* Ga8As7N in No. 216: r2SCAN average atomic volume at 300 K 21.30 Å^3/atom, density at 300 K 5.34 g/cc, bulk modulus K0 in the static approximation 77 GPa, K(T = 0 K) 76 GPa, K(T = 300 K) 75 GPa, heat capacity Cp at 300 K 370 J/(mol K)
* amorphous zinc gallium tin oxide (Zn0.56Ga0.26Sn0.18O1.31): r2SCAN+rVV10 (remark: a learned potential made the glass) phonon contribution to the entropy at 300 K 2.57 k_B per atom, zero-point energy per atom 63.7 meV atom⁻¹
* V3O in No. 121: PBEsol+DMFT Sommerfeld constant 8.296 mJ/(mol K²)
* Au2InSb in No. 38: r2SCAN E above hull 57 meV atom⁻¹, cohesive energy per atom 3.06 eV atom⁻¹, density of states at the Fermi energy 0.36 per eV per atom, Sommerfeld parameter γ from the bare DOS at EF 3.44 mJ/(mol K²), density 11.94 g/cc, formation energy per atom including spin-orbit coupling -0.110 eV atom⁻¹